* NaSr₃PdO₆ [R3̄c, rhombohedral]: r2SCAN meta-GGA bulk modulus 103 GPa
* SrCuScS3 [Cmcm]: Boltzmann equation in r2SCAN relative coherence contribution to the lattice thermal conductivity at 300 K (r2SCAN) 7.40 %, κph anisotropy ratio (max/min, 300 K, r2SCAN-BTE) 2.06, lowest principal lattice thermal conductivity at 300 K from the phonon Boltzmann equation with r2SCAN force constants 1.96 W/m-K, average frequency-normalised phonon broadening at 300 K at the r2SCAN level 2.6 %, average lattice thermal conductivity at 300 K from the Boltzmann transport equation with r2SCAN 2.72 W/m-K
* TiNiGe [P-62m], at 10 GPa: N12 DOS within ~0.2 eV of EF 0.622 states/eV per atom
* C₃H₆CrN₂O₆ [P2₁/m, monoclinic], ε_biax = -0.75% in the (001) plane: SG4 (remark: doubtful) reciprocal of the direction-averaged inverse hole effective mass 5.308 m₀
* Cs2P2S6 [Immm]: r2SCAN+rVV10 valence-band separation Ev1 − Ev2 0.12 eV
* silicon disulfide (SiS₂) [P2₁/c, monoclinic], H interstitial: r2SCAN+rVV10 with HSE06 band edges ε(+/-) − Ev 2.38 eV, Ec − ε(+/-) 1.71 eV
* CuGaSnS₄(001) slab [I4̄, tetragonal], outermost layer half a layer of Ga, subsurface 2 S: r2SCAN meta-GGA avg. surface energy γs 0.81 J m⁻², position of filled surface states above the valence band edge 0.52 eV, mean tensile surface stress τ (in-plane average) 0.3 N/m
* SrZr₆O₂F₂₂ [P6₃mc, hexagonal], vacancy on the F sublattice, 2a site at x = 0, y = 0, z = 0.31, growth conditions giving the lowest defect formation energy: r2SCAN with HSE06 band edges (remark: The perfect crystal gains by a distortion that a defect or a carrier set off in another calculation, so it is probably unstable at 0 K, and these numbers are for the undistorted form; Its formation energy is below zero at every Fermi level, so either the crystal takes up this defect in bulk, or a competing phase that would limit it isn't listed) formation energy at the VBM for charge state +1 -5.89 eV, formation energy at the VBM for charge state 0 -0.36 eV, formation energy at the VBM for charge state -1 6.34 eV
* Zn₂AlIn₂MnS₈ [C2/m, monoclinic]: HSE06 hybrid DFT magnetic moment per atom 0.29 μ_B/atom
* MgY₂S₃(100) slab [I4/mmm, tetragonal], 7.6 Å slab: HSE03 (remark: doubtful: it includes the strain energy of another functional's geometry) specific surface energy 1.05 J m⁻²
* Hf₂CrMn [Fm3̄m, cubic]: r2SCAN meta-GGA DOS within ~0.2 eV of EF 0.574 states/eV per atom, mean magnitude of the group velocity on the Fermi surface 3.538 10⁵ m/s, electron spin polarization in an energy window around EF -72.78 %, Hill-averaged shear modulus GH 66.47 GPa, Hill-averaged Young's modulus 170.8 GPa, C11 233.5 GPa
* Ti₃Mn₂Al₃ [Immm, orthorhombic]: r2SCAN meta-GGA magnetic polarization J 0.10 T, electron spin polarisation at εF -1 %